Simulation summary

* Sn2SiO4 (C2/c): r²SCAN+U cell volume V (28 atoms) 495.6 Å³
* Ca3GaAs3 (Pnma): DFT-r2SCAN cell volume V 687.4 Å³, number of formula units Z 4, volume per atom 24.55 Å³
* LaMn$_{12}$ (I4/mmm, #139): DFT-r2SCAN (remark: doubtful) cell volume V 424.1 Å³, number of atoms in the cell 26
* ReSTe (P6$_3$mc, #186): PBE+D3(BJ) cell volume V 118.9 Å³, number of formula units Z 2, volume per atom 19.82 Å³